Crystal	Space group	System	Theory	Result	experiment
Ag2MgSr2	C2/c	-	r2SCAN, quasi-harmonic to first order, at constant pressure, with the electrons' part, if any	r2SCAN isobaric heat capacity at room temperature 127.0 J/(mol K)	-
Ni4NaP3	P4/mmm	-	DFT-r2SCAN	energy above the convex hull 2 meV/atom; cohesive energy E_c 4.29 eV/atom; DOS at the Fermi level 0.58 per eV per atom; band-structure Sommerfeld coefficient γ_band 10.88 mJ/(mol K²); density ρ 5.69 g/cc	-
MnCaRb2F6	Fm-3m	-	r2SCAN+U	vibrational entropy at 50 K 42 J/(mol K); vibrational entropy at 100 K 121 J/(mol K); vibrational entropy at 200 K 245 J/(mol K); vibrational entropy at 298 K 331 J/(mol K); vibrational entropy at 600 K 497 J/(mol K); vibrational entropy at 1000 K 622 J/(mol K)	-
CuC2N3	Cmcm	-	r2SCAN+rVV10, harmonic	edge wavenumber ratio ν_high/ν_low for the first gap in the r2SCAN lattice vibration spectrum (1 in the absence of a gap) 1.21; zero-point vibrational energy (ZPVE) from the r2SCAN meta-GGA 114.0 meV/atom; DFT (r2SCAN) vibrational entropy at T = 298 K 129.6 J/(mol K)	-
CaMgSe2	R-3m	-	DFT-r2SCAN	minimum optical phonon frequency ω_min at the Γ point (imaginary modes negative) 116.6 cm^-1; α_V/3 (300 K) 15.57 10⁻⁶/K; α_⊥c(300 K) 16.00 10⁻⁶/K; linear thermal expansivity along c at room temperature 14.70 10⁻⁶/K; heat-capacity-weighted average of the mode Grüneisen parameters at room temperature 1.625; constant-pressure heat capacity at room temperature 96.80 J/(mol K)	-
SnPt2O6	C2/m	-	r2SCAN+rVV10	heat capacity at constant volume (50 K) 23.4 J/(mol K); heat capacity at constant volume (100 K) 53.1 J/(mol K); heat capacity at constant volume (200 K) 116.1 J/(mol K); heat capacity at constant volume (298 K) 159.3 J/(mol K); heat capacity at constant volume (600 K) 204.3 J/(mol K); heat capacity at constant volume (1000 K) 216.9 J/(mol K)	-
RuMnBiO6	P4_2nm	-	r2SCAN+U	energy above the convex hull 116 meV/atom; DOS at the Fermi level 0.06 per eV per atom; band-structure Sommerfeld coefficient γ_band 1.35 mJ/(mol K²); density ρ 7.15 g/cc; SOC-corrected formation energy -1.336 eV/atom	-
RuLaRbCsO6	F-43m	-	PBEsol+DMFT	Sommerfeld coefficient γ 23.59 mJ/(mol K²)	-
ordered Ta0.5Nb0.5B	Amm2	-	DFT-r2SCAN	energy above the convex hull 0.0 meV/atom; cohesive energy E_c 7.56 eV/atom; DOS at the Fermi level 0.22 per eV per atom; band-structure Sommerfeld coefficient γ_band 1.04 mJ/(mol K²); density ρ 10.84 g/cc; SOC-corrected formation energy -0.871 eV/atom	-
TaBaSbO6	P-31c	-	DFT-r2SCAN	heat capacity at constant volume (50 K) 39.6 J/(mol K); heat capacity at constant volume (100 K) 78.3 J/(mol K); heat capacity at constant volume (200 K) 135.9 J/(mol K); heat capacity at constant volume (298 K) 170.1 J/(mol K); heat capacity at constant volume (600 K) 207.0 J/(mol K); heat capacity at constant volume (1000 K) 217.8 J/(mol K)	-
Ag3MgSr3	C2/m	-	DFT-r2SCAN	energy above the convex hull 14 meV/atom; cohesive energy E_c 2.50 eV/atom; DOS at the Fermi level 0.52 per eV per atom; band-structure Sommerfeld coefficient γ_band 8.54 mJ/(mol K²); density ρ 4.76 g/cc	-
Ga3CoCa	C2/m	-	DFT-r2SCAN	energy above the convex hull 80 meV/atom; cohesive energy E_c 3.42 eV/atom; DOS at the Fermi level 0.30 per eV per atom; band-structure Sommerfeld coefficient γ_band 3.50 mJ/(mol K²); density ρ 5.83 g/cc	-
Fe2Sb3	R-3c	under biaxial strain of -1.5% in the (0001) plane	PBEsol+DMFT	Sommerfeld coefficient γ 17.300 mJ/(mol K²)	-
SrIrIn6	P4/mmm	-	DFT-r2SCAN	energy above the convex hull 23 meV/atom; cohesive energy E_c 3.28 eV/atom; DOS at the Fermi level 0.32 per eV per atom; band-structure Sommerfeld coefficient γ_band 6.08 mJ/(mol K²); density ρ 7.84 g/cc; SOC-corrected formation energy -0.365 eV/atom	-
Ru2LaP2	I4/mmm	-	r2SCAN, quasi-harmonic to first order, at constant pressure, with the electrons' part, if any	r2SCAN isobaric heat capacity at room temperature 114.5 J/(mol K)	-
Ba3AlB3O9	R-3	-	DFT-r2SCAN	vibrational entropy at 50 K 22 J/(mol K); vibrational entropy at 100 K 80 J/(mol K); vibrational entropy at 200 K 195 J/(mol K); vibrational entropy at 298 K 291 J/(mol K); vibrational entropy at 600 K 507 J/(mol K); vibrational entropy at 1000 K 691 J/(mol K)	-
In4Mg4Ba3	Immm	-	DFT-r2SCAN	energy above the convex hull 36 meV/atom; cohesive energy E_c 2.45 eV/atom; DOS at the Fermi level 0.50 per eV per atom; band-structure Sommerfeld coefficient γ_band 13.0 mJ/(mol K²); density ρ 4.58 g/cc	-
Mg2HgZn2Se5	I-4m2	element: Hg	r2SCAN, harmonic	edge wavenumber ratio ν_high/ν_low for the first gap in the r2SCAN lattice vibration spectrum (1 in the absence of a gap) 1.21; zero-point vibrational energy (ZPVE) from the r2SCAN meta-GGA 29.2 meV/atom; DFT (r2SCAN) vibrational entropy at T = 298 K 376 J/(mol K); mean vibration frequency of mercury atoms with the r²SCAN meta-GGA 59 cm^-1; Hg-sublattice mean force constant at the r2SCAN level 71 N/m; r2SCAN rms vibrational amplitude of Hg per Cartesian direction at 0 K 0.0482 Å	-
Sc8C3N	R-3m	-	DFT-r2SCAN	energy above the convex hull 0.0 meV/atom; cohesive energy E_c 5.79 eV/atom; DOS at the Fermi level 0.41 per eV per atom; band-structure Sommerfeld coefficient γ_band 11.6 mJ/(mol K²); density ρ 3.30 g/cc	-
NbZn2Ga	P4/mmm	-	PBEsol+DMFT	Sommerfeld coefficient γ 2.276 mJ/(mol K²)	-
Y2O4	C2/m	temperature: 300	self-consistent phonons (a learned potential corrected by r2SCAN+rVV10, on DFT's structure as the potential relaxed it when warm)	vibrational entropy at room temperature from SCPH with an r2SCAN-corrected machine-learning potential 111.6 J/(mol K); dynamical stabilization temperature (SCPH, r2SCAN-corrected potential) 0.0 K; degree of anharmonicity σ at room temperature from SCPH with a machine-learned potential corrected to r2SCAN, neglecting zero-point vibrations 0.19	-
ordered MoSi0.5Ge0.5	Cmmm	-	PBEsol+DMFT	Sommerfeld coefficient γ 4.618 mJ/(mol K²)	-
NiIn with 1/12 substitution of Ni atoms by Pt	-	-	DFT-r2SCAN	excess volume relative to the pure elements -6.73 %; energy of formation ΔE_f -0.257 eV/atom; energy above the convex hull of competing phases 0.0041 eV/atom	-
ZnMnO5P	C2/c	-	r2SCAN+U	vibrational entropy at 50 K 12.0 J/(mol K); vibrational entropy at 100 K 40.0 J/(mol K); vibrational entropy at 200 K 97.6 J/(mol K); vibrational entropy at 298 K 147.2 J/(mol K); vibrational entropy at 600 K 257.6 J/(mol K); vibrational entropy at 1000 K 352.0 J/(mol K)	-
In2Au3Ag4	P-1	-	DFT-r2SCAN	energy above the convex hull 36 meV/atom; cohesive energy E_c 3.07 eV/atom; DOS at the Fermi level 0.27 per eV per atom; band-structure Sommerfeld coefficient γ_band 5.67 mJ/(mol K²); density ρ 12.63 g/cc; SOC-corrected formation energy -0.116 eV/atom	-
TiO2	Pbcn	-	r2SCAN, harmonic	edge wavenumber ratio ν_high/ν_low for the first gap in the r2SCAN lattice vibration spectrum (1 in the absence of a gap) 1.08; zero-point vibrational energy (ZPVE) from the r2SCAN meta-GGA 71.4 meV/atom; DFT (r2SCAN) vibrational entropy at T = 298 K 50.1 J/(mol K)	TiO2 (rutile, P42/mnm): standard entropy 50.3 J/(mol K) (298.15 K)
CoNi2Pb	P4/mmm	-	PBEsol+DMFT	Sommerfeld coefficient γ 50.48 mJ/(mol K²)	-
AlNiMoTa	F-43m	-	PBEsol+DMFT	Sommerfeld coefficient γ 3.400 mJ/(mol K²)	-
Co6Y12Te	Im-3	-	r2SCAN+DMFT at 600 K with a fixed double counting	magnetic-ion contribution to the states at the poorer edge of the DMFT gap (0 if there is no gap or a wide band sets it) 0.00 %; electronic heat capacity coefficient by DMFT 36 mJ/(mol K²)	-
LaIr5Si2	Immm	-	DFT-r2SCAN	energy above the convex hull 52 meV/atom; cohesive energy E_c 6.84 eV/atom; DOS at the Fermi level 0.66 per eV per atom; band-structure Sommerfeld coefficient γ_band 12.48 mJ/(mol K²); density ρ 14.77 g/cc; SOC-corrected formation energy -0.720 eV/atom	-
In3Hf2Mg	Cmmm	-	DFT-r2SCAN	energy above the convex hull 0.0 meV/atom; cohesive energy E_c 3.86 eV/atom; DOS at the Fermi level 0.33 per eV per atom; band-structure Sommerfeld coefficient γ_band 4.74 mJ/(mol K²); density ρ 9.42 g/cc; SOC-corrected formation energy -0.257 eV/atom	-
CuTiZr2	P4/mmm	-	DFT-r2SCAN	minimum optical phonon frequency ω_min at the Γ point (imaginary modes negative) 112.4 cm^-1; α_V/3 (300 K) 9.070 10⁻⁶/K; heat-capacity-weighted average of the mode Grüneisen parameters at room temperature 1.422; constant-pressure heat capacity at room temperature 98.88 J/(mol K); entropy at 298.15 K 147.12 J/(mol K)	-